DFT results

## ordered Sn0.9Si0.1 (space group R3m, #160), biaxial ε∥ = +3%, (0001) plane
DFT (PBEsol) results
density of states within about 0.2 eV of the Fermi level: 0.104 states/eV per atom
energy relative to the unstrained cell: 16.25 meV/atom
mean in-plane stress, positive in tension: 2.436 GPa

## Mo2Se3S (space group P-6m2), at 300 K
r2SCAN+rVV10 results
median speed (heat carriers along the worst direction): 1.5 km/s
median lifetime (heat carriers along the worst direction): 180 ps

## WMoZrO8 (space group Cm, #8)
evGW0@PBEsol results
theoretical band gap: 4.98 eV

## Fe2NiKCl8 (space group C2/m, #12)
r2SCAN+U+rVV10 results
quadrupole coupling size (Ni): 7.83 MHz
highest NQR line (Ni): 3.93 MHz
field gradient Vzz (Fe): 11.4 ×10²¹ V/m²
field gradient's asymmetry (Fe): 0.37

## Ta3VW2C3 (space group P3m1)
DFT (PBEsol) results
lowest optical phonon at the zone centre (negative if imaginary): 60.08 cm⁻¹
resistivity from phonons at 300 K (in the basal plane): 21.12 μΩ cm
resistivity from phonons at 300 K (along c): 22.14 μΩ cm
electron-phonon coupling constant λ: 0.349
electrons' mean free path at 300 K: 7.097 nm

## Al2NiO4 (space group P4_122, #91), at T = 600 K
r2SCAN+U results
median free path (heat carriers): 82 nm
median speed (heat carriers): 5.1 km/s
median lifetime (heat carriers): 12 ps

## BaCoPuO5 (space group C2/c)
r2SCAN+U results
site moments (Co): 2.44 μB
site moments (Pu): 2.16 μB

## BiSb5 (space group Cc, #9)
r2SCAN+rVV10 results
remark: metallic, and in good metals electrons carry most of the heat
bulk over shear modulus: 1.59
longitudinal sound speed: 3.10 km/s
transverse sound speed: 1.81 km/s
mean sound speed: 2.01 km/s
Debye temperature: 189 K
minimum lattice thermal conductivity: 0.37 W/(m K)

## Cs2Ag2GeS4 (space group Fddd)
r2SCAN+rVV10 results
mean electron mass: 0.38 electron masses

## ErDy2SmN4 (space group P2/m, #10)
hybrid DFT (HSE06) results
remark: 4f levels left out
theoretical least direct gap: 0.79 eV

## Zn2AgMg (space group I4/mmm, #139)
DFT (r2SCAN) results
lowest optical phonon at the zone centre (negative if imaginary): 114.0 cm⁻¹
resistivity from phonons at 300 K (in the basal plane): 6.251 μΩ cm
resistivity from phonons at 300 K (along c): 11.17 μΩ cm
electron-phonon coupling constant λ: 0.352
electrons' mean free path at 300 K: 15.71 nm

## PtSc2Si3 (space group Fmmm, #69)
DFT (r2SCAN) results
volume: 17.4 Å³ per atom

## Sn2PbBa3O9 (space group P-3m1, #164)
hybrid DFT (HSE06) results
lowest optical phonon at the zone centre (negative if imaginary): 76.56 cm⁻¹

## Ba2Zn4InSn3 (space group P-4m2)
DFT (r2SCAN) results
permittivity at 633 nm (ε1): 6.7
permittivity at 633 nm (ε2): 22

## BaAs2 (space group Pc, #7), substitutional Sn impurity at the As site (Sn_As), site at 0.9 0.35 0.71, multiplicity 2, Wyckoff letter a
hybrid DFT (HSE06) results
transition level above valence band (+1/0): 0.24 eV
transition level below conduction band (+1/0): 0.58 eV
transition level above valence band (0/-1): 0.39 eV
transition level below conduction band (0/-1): 0.43 eV

## Ga2Zr (space group Cmmm, #65)
DFT (r2SCAN) results
bulk modulus: 109 GPa

## scheelite-type ZrGeO4, Ge monovacancy (V_Ge)
hybrid DFT (HSE06) results
remark: further charges may be stable
transition level above valence band (+2/0): 1.77 eV
transition level below conduction band (+2/0): 4.01 eV
transition level above valence band (0/-1): 2.16 eV
transition level below conduction band (0/-1): 3.62 eV
transition level above valence band (-1/-2): 2.36 eV
transition level below conduction band (-1/-2): 3.41 eV

## IrCoScSi2 (space group I-4m2, #119)
DFT (r2SCAN) results
electrons per atom (filled shells, Si 3p): 3.0
band centre from the Fermi level (filled shells, Si 3p): -4.38 eV

## La2SeF2Cl2 (space group R-3m, #166), 2D form, thickness of 2 layers
HSE06+D3 results
cleavage energy: 0.18 J/m²

## AuAg3Ba4 (space group Pm, #6)
DFT (r2SCAN) results
states at the Fermi level: 0.64 per eV per atom

## Zn2YbAs2 (space group P-3m1, #164)
DFT (r2SCAN) results
states at the Fermi level: 0.14 per eV per atom

## Al2CrZr6 (space group P-62m, #189)
DFT (r2SCAN) results
states at the Fermi level per eV per atom of its element (Zr 4d): 0.91
states at the Fermi level per eV per atom of its element (Cr 3d): 0.42
states at the Fermi level per eV per atom of its element (Al 3p): 0.36

## Ti4WBi2 (space group I4/mcm)
DFT (r2SCAN) results
field gradient Vzz (Bi): 25.6 ×10²¹ V/m²
field gradient's asymmetry (Bi): 0.69
quadrupole coupling size (Bi): 261 MHz
highest NQR line (Bi): 41.8 MHz

## HgPdTl2Br6 (space group C2/m, #12)
DFT (PBEsol) results
volume: 31.2 Å³ per atom

## Fe6Ba7S14 (space group C2/c, #15)
r2SCAN+rVV10 results
gap slope with pressure: -9.6 meV/GPa
theoretical gap slope with log volume: 0.42 eV
theoretical least direct gap slope with log volume: 0.37 eV
log moment slope with log volume: 0.11
hydrostatic bulk modulus: 43.9 GPa

## Sn2V6YGe4 (space group P6/mmm, #191)
DFT (r2SCAN) results
resistivity times mean free path along worst axis: 67.8 ×10⁻¹⁶ Ω m²

## ordered Cd0.4Zn0.6S0.2Te0.8(11-20) surface (space group R3m, #160), slab thickness = 8.6 Å
r2SCAN+rVV10 results
surface ionization energy: 5.63 eV

## Mg2Ca4Sb2S3 (space group P-3m1, #164)
r2SCAN+rVV10 results
density: 3.28 g/cm³
energy above competing phases: 98 meV/atom
cohesive energy: 4.14 eV/atom

## Cs2V2O9P2 (space group P-1, #2)
r2SCAN+U results
net moment: 0.00 μB per atom

## V2Sr2O7 (space group C2/m, #12)
DFT (r2SCAN) results
remark: without LO-TO splitting
top optical phonon: 921 cm⁻¹

## V5TiSb2 (space group P-4m2, #115)
DFT (r2SCAN) results
bulk modulus: 175 GPa

## La3PO3 (space group C2/m, #12)
DFT (r2SCAN) results
field gradient Vzz (P): 1.85 ×10²¹ V/m²
field gradient's asymmetry (P): 0.70